CaMgZr₂N₄ (space group P2/m) by r2SCAN -> total magnetic moment 0.00 μB per formula unit